Computed values

r²SCAN+rVV10 run on NaRb2AsCl6 [#87] finished: Rb-site Vzz = -1.87 ×10²¹ V/m², asymmetry parameter of the electric field gradient at Rb = 0.00, abs(CQ) for Rb = 6.05 MHz, highest-frequency Rb NQR line = 3.02 MHz, Na-site Vzz = 0.26 ×10²¹ V/m², asymmetry parameter of the electric field gradient at Na = 0.00
r²SCAN+rVV10 run on Bi6In2Ca5 [#55] finished: In-site Vzz = 5.72 ×10²¹ V/m², asymmetry parameter of the electric field gradient at In = 0.27, abs(CQ) for In = 107 MHz, highest-frequency In NQR line = 17.7 MHz
r²SCAN+rVV10 run on Fr6PoO6 [R-3] finished: Fr-site Vzz = -43.3 ×10²¹ V/m², asymmetry parameter of the electric field gradient at Fr = 0.50, Po-site Vzz = 0.46 ×10²¹ V/m², asymmetry parameter of the electric field gradient at Po = 0.00, O-site Vzz = 12.6 ×10²¹ V/m², asymmetry parameter of the electric field gradient at O = 0.01
r²SCAN+rVV10 run on AcYTl2Se4 [#10] finished: Y-site Vzz = 1.91 ×10²¹ V/m², asymmetry parameter of the electric field gradient at Y = 0.35, Ac-site Vzz = 10.7 ×10²¹ V/m², asymmetry parameter of the electric field gradient at Ac = 0.88
r²SCAN+rVV10 run on Rb3GePSe7 [#2] finished: Ge-site Vzz = -6.82 ×10²¹ V/m², asymmetry parameter of the electric field gradient at Ge = 0.47, abs(CQ) for Ge = 32.3 MHz, highest-frequency Ge NQR line = 5.29 MHz, P-site Vzz = 2.85 ×10²¹ V/m², asymmetry parameter of the electric field gradient at P = 0.47
r2SCAN meta-GGA run on Al5Ru4Co [#123] finished: Co-site Vzz = -3.24 ×10²¹ V/m², asymmetry parameter of the electric field gradient at Co = 0.77, abs(CQ) for Co = 32.9 MHz, highest-frequency Co NQR line = 6.60 MHz
r2SCAN meta-GGA run on AgSr3SbO6 [#167] finished: Ag-site Vzz = -8.40 ×10²¹ V/m², asymmetry parameter of the electric field gradient at Ag = 0.00, Sr-site Vzz = -5.98 ×10²¹ V/m², asymmetry parameter of the electric field gradient at Sr = 0.28, abs(CQ) for Sr = 44.1 MHz, highest-frequency Sr NQR line = 7.31 MHz
r2SCAN meta-GGA run on Fe2Mo2Y [#139] finished: Y-site Vzz = 0.46 ×10²¹ V/m², asymmetry parameter of the electric field gradient at Y = 0.00, Mo-site Vzz = 7.66 ×10²¹ V/m², asymmetry parameter of the electric field gradient at Mo = 0.00, abs(CQ) for Mo = 4.07 MHz, highest-frequency Mo NQR line = 1.22 MHz